Calculated properties

Calculations on CaCo₂Pb₂ [I4/mmm, no. 139] with HISS+SOC (remark: doubtful: the cells may be in different spin or electronic states, so their differences needn't come from the stated change) yield a unit-cell volume of 233.3 Å³ and a number of atoms in the cell of 10. Calculations on Cs₂PdHgICl₅ [I4mm, no. 107] with PW91 yield a conventional cell volume (Z = 2) of 671.0 Å³. With DFT-r2SCAN, we obtain for LiAlCr₂N₄ [Pnnm, no. 58] a cell volume of 125.4 Å³, a number of formula units Z of 2 and a volume per atom of 7.840 Å³. Calculations on Y₃Sc₂Sb₃ [P6₃/mcm, no. 193] with DFT-r2SCAN yield a cell volume of 410.1 Å³ and a number of atoms in the cell of 16. With r2SCAN+U, we obtain for Li3NiFeSc3O8 [P2] a cell volume (Z = 2) of 314.9 Å³ and a volume per atom of 9.840 Å³. With SevenNet-0 (machine-learned potential), we obtain for Na2Cu2ZrSe4 [C2/m] a unit cell volume of 384.4 Å³ and a number of atoms in the cell of 18. Calculations on Zn₄S₂SeTe [Pmm2, no. 25] with MACE-MPA-0 (machine-learned potential) yield a unit-cell volume of 186.2 Å³ and a number of formula units Z of 1. Calculations on barium azide (Ba(N₃)₂) [P2₁/m, no. 11] with DFT-r2SCAN yield a unit cell volume (Z = 2) of 227.5 Å³. With DFT-r2SCAN, we obtain for LaOs₂Cd₂C [P4/mmm, no. 123] a unit cell volume of 108.1 Å³ and a number of formula units Z of 1. With rSCAN, we obtain for beta′-CuZn a volume of the unit cell of 24.94 Å³ and a number of formula units Z of 1. Calculations on Ti₅FeIr₆ [Immm, no. 71] with DFT-r2SCAN yield a unit cell volume of 350.9 Å³, a number of formula units Z of 2 and a volume per atom of 14.62 Å³. Calculations on SrPdCd [P6̄m2, no. 187] with DFT-r2SCAN yield a cell volume V of 79.37 Å³, a number of atoms in the cell of 3 and a volume per atom of 26.46 Å³. Calculations on Pb2Ge3Si3 [Amm2] with SevenNet-0 (machine-learned potential) (remark: doubtful: it relaxed to a cell whose proportions differ from the given one's by over 8%) yield a volume of the unit cell of 433.8 Å³ and a number of formula units Z of 2. With DFT-PBEsol, we obtain for Ag₂ZnGeSe₃Te [Amm2, no. 38] a unit cell volume of 819.5 Å³, a number of atoms in the cell of 32 and a volume per atom of 25.61 Å³. Calculations on Mg5Pd10Si16 [F-43m] with DFT-r2SCAN yield a unit-cell volume of 1990 Å³, a number of atoms in the cell of 124 and a volume per atom of 16.05 Å³. Calculations on orthorhombic germanium telluride with HSEsol yield a unit cell volume of 209.0 Å³ and a number of formula units Z of 4. Calculations on MgCdSe₂ [R3m, no. 160] with HISS+SOC yield a unit cell volume (hexagonal axes) of 655.7 Å³ and a number of formula units Z of 6. Calculations on pyrite-type NiAs2 [Pa-3] with DFT-PBEsol yield a unit cell volume of 185.8 Å³, a number of atoms in the cell of 12 and a volume per atom of 15.49 Å³. With DFT-PBE, we obtain for Eu8O9Br2 [P-3m1] a unit-cell volume (Z = 1) of 360.2 Å³. Calculations on Mn₂VSe₃ [R3m, no. 160] with DFT-r2SCAN yield a conventional cell volume (hexagonal axes) of 351.0 Å³ and a number of formula units Z of 3. With DFT-r2SCAN, we obtain for YCo3 [R-3m] a cell volume V (hexagonal axes, Z = 9) of 528.8 Å³ and a volume per atom of 14.69 Å³. With DFT-PBE, we obtain for MgZnSiGeO6 [R3] a volume of the unit cell (hexagonal axes) of 290.3 Å³ and a number of formula units Z of 3. Calculations on TiTaN₂ [P4/mmm, no. 123] with DFT-PBEsol yield a cell volume V (4 atoms) of 39.67 Å³. With SevenNet-l3i5 (machine-learned potential), we obtain for MnCoZn₄ [P4/mmm, no. 123] (remark: doubtful: it relaxed to a cell whose proportions differ from the given one's by over 8%) a volume of the unit cell (Z = 1) of 81.73 Å³. Calculations on In₃BN₂P₂ [P4̄m2, no. 115] with OFR2 yield a unit cell volume of 133.7 Å³, a number of formula units Z of 1 and a volume per atom of 16.71 Å³. With DFT-r2SCAN, we obtain for scandium arsenate (ScAsO₄) [P2₁/c, no. 14] a unit cell volume of 125.1 Å³ and a number of atoms in the cell of 12. Calculations on TiGeSi [Fdd2] with PET-OMAD-S (machine-learned potential) yield a volume of the conventional unit cell (Z = 8) of 350.9 Å³. Calculations on Tb₃ScS₆ [Ia3̄, no. 206] with DFT-r2SCAN yield a unit cell volume of 1975 Å³ and a number of atoms in the cell of 80. Calculations on SnGeO₄ [P4̄2₁m, no. 113] with PET-MAD-S 1.6+D3(BJ) (machine-learned potential) yield a unit-cell volume of 127.0 Å³ and a number of formula units Z of 2. Calculations on BaSrZr₂O₆ [P4/mmm, no. 123] with SevenNet-l3i5 (machine-learned potential) yield a volume of the conventional unit cell of 150.9 Å³ and a number of atoms in the cell of 10. Calculations on Hg₂Te₂Se₃S [Cm, no. 8] with HSE06+D3(BJ) yield a cell volume of 405.5 Å³ and a number of formula units Z of 2. With DFT-PBEsol, we obtain for potassium plumbate (K₂PbO₃) [Cmcm, no. 63] a unit cell volume of 446.2 Å³, a number of formula units Z of 4 and a volume per atom of 18.59 Å³.